DFT results

In2S3 (I41/amd)
functional: HSE06
formation enthalpy: -0.68 eV per atom
experimental value: formation enthalpy -0.737 eV/atom (298 K)

MoI3 (P63/mcm)
functional: r²SCAN+U+rVV10
basal-plane hole effective mass: 1.2 m0
hole effective mass along c: 1.5 m0

C2 Ca1 Cu1 O6 (P-1)
functional: r²SCAN+U
magnetisation μ0M: 0.11 T

Be1 Mg3 S4 (I-42m)
functional: AM05
calculated bandgap: 3.50 eV

AuAg4Al (Cmmm), (010) surface, 18.8 Å film
functional: r²SCAN
density of electronic states g(E) within roughly 0.2 eV on either side of the Fermi level: 0.305 states/eV per atom

Al2 In1 O6 Ti1 (Pnnm)
functional: r²SCAN+U
formation enthalpy: -2.88 eV per atom

As1 I6 Mn1 Tl1 (P312)
functional: r²SCAN+U+rVV10
magnitude of ms(Mn) with SOC: 4.60 μB

Al1 Ir1 Pt1 Sc1 (F-43m)
functional: r²SCAN
reflectivity for light of wavelength 450 nm: 30 %
reflectivity for light of wavelength 550 nm: 46 %
reflectivity for light of wavelength 633 nm: 55 %
reflectivity for light of wavelength 650 nm: 55 %